Calculated properties

Within GFN1-xTB (tight binding), InAl3BAs5 (space group R3m, rhombohedral) is found to have a unit cell volume (hexagonal axes) of 621.0 Å³, a number of atoms in the cell of 30 and a volume per atom of 20.70 Å³.
KTaF6 (space group Cmme) was studied in r2SCAN, where its unit cell volume equals 457.0 Å³, its number of formula units Z equals 4 and its volume per atom equals 14.28 Å³.
BaCaAl2 (space group Cmcm) was studied in r2SCAN, where its unit cell volume (16 atoms) equals 599.0 Å³.
zinc-blende MgSe (space group F-43m) was studied in LAK, where its unit cell volume (Z = 4) equals 212.4 Å³ and its volume per atom equals 26.55 Å³.
Within r2SCAN, CsTl4F5 (space group I-4) is found to have a unit cell volume (Z = 2) of 464.0 Å³ and a volume per atom of 23.20 Å³.
Be9Mg2Ga (space group P-62m, hexagonal) was studied in r2SCAN, where its unit cell volume equals 134.1 Å³ and its number of formula units Z equals 1.
ZrTaNbN (space group P4mm) was studied in r2SCAN, where its unit cell volume (Z = 2) equals 123.3 Å³.
C13H16N4O7 (space group P-1, triclinic) was studied in r²SCAN+rVV10, where its unit cell volume (80 atoms) equals 708.8 Å³.
Within WC, PdZnF6 (space group R-3, rhombohedral) is found to have a unit cell volume (hexagonal axes, Z = 3) of 288.7 Å³.
TlNO2 (space group P3_121, trigonal) was studied in MACE-MPA-0 (machine-learned potential), where its unit cell volume (Z = 3) equals 215.7 Å³ and its volume per atom equals 17.98 Å³.
Within r2SCAN, Na2CrSb2S6 (space group C2/m, monoclinic) is found to have a unit cell volume of 493.5 Å³ and a number of formula units Z of 2.
Within PBE, BaHfS3 (space group P6_3/mmc, hexagonal) is found to have a unit cell volume (10 atoms) of 256.5 Å³.
Within r2SCAN, cubic BAs (space group F-43m, cubic) is found to have a unit cell volume of 109.7 Å³ and a number of formula units Z of 4.
Within PET-OMat-S (machine-learned potential), LaCo2Ge2 (space group I4/mmm, tetragonal) is found to have a unit cell volume (Z = 2) of 173.0 Å³.
Within r2SCAN, La6N5F (space group C2/m, monoclinic) is found to have a unit cell volume of 442.8 Å³, a number of atoms in the cell of 24 and a volume per atom of 18.45 Å³.
Within MACE-MPA-0 (machine-learned potential), Hf3ZrSi2Te2 (space group P3m1, trigonal) is found to have a unit cell volume (8 atoms) of 173.0 Å³.